We ran r2SCAN meta-GGA on Be$_{2}$SiC$_{2}$ (P6$_{3}$mc, #186) and found that its cell volume is 84.60 Å³ and its number of atoms in the cell is 10.
When Ga$_{7}$P$_{2}$Bi$_{2}$Sb$_{3}$ (R3m, #160) is calculated with r²SCAN+D3(BJ)-ATM, the volume of the conventional unit cell (hexagonal axes, Z = 3) is 1125 Å³.
When YC6 (Pm-3m) is calculated with DFT (PBEsol), the conventional cell volume is 62.23 Å³ and the number of formula units Z is 1.
We ran r2SCAN meta-GGA on PtGe (Imm2) and found that its unit cell volume is 304.8 Å³ and its number of atoms in the cell is 16.